Q: What does DFT-HSE06 give for Ba₄TbSbO₈ [Cmmm, No. 65] (remark: 4f levels left out)?
A: The theoretical least direct gap is 4.83 eV, the theoretical band gap with spin-orbit coupling is 4.61 eV and the theoretical least direct gap with spin-orbit coupling is 4.81 eV.

Task: estimate the DFT-HSE06 result for MnTi₂Se₄ [C2/m, No. 12].
Answer: theoretical least direct gap 0.95 eV

Task: estimate the DFT-HSE06 result for K₃TmNb₂O₈ [P3̄m1, No. 164] (remark: 4f levels left out).
Answer: theoretical least direct gap 6.06 eV

Task: estimate the DFT-HSE06 result for ReGaSi [P4/nmm, No. 129].
Answer: theoretical least direct gap 1.29 eV, theoretical band gap with spin-orbit coupling 0.62 eV and theoretical least direct gap with spin-orbit coupling 0.88 eV

Q: What does DFT-HSE06 give for Al₂Ge₃O₉ [P321, No. 150]?
A: The theoretical least direct gap is 5.73 eV.

Task: estimate the DFT-HSE06 result for Cs₂RbScF₆ [I4/m, No. 87].
Answer: theoretical least direct gap 8.87 eV and theoretical band gap with spin-orbit coupling 8.80 eV

Task: estimate the GW (G₀W₀@r2SCAN) result for Li5TaO5 [C2/c].
Answer: theoretical least direct gap 6.46 eV, quasiparticle weight at valence top 0.78, quasiparticle weight at conduction bottom 0.86, theoretical band gap with spin-orbit coupling 6.39 eV and theoretical least direct gap with spin-orbit coupling 6.46 eV

Q: What does DFT-HSE06 give for Cs₂KBP₂ [C2/m, No. 12]?
A: The theoretical least direct gap is 2.58 eV and the theoretical band gap with spin-orbit coupling is 2.58 eV.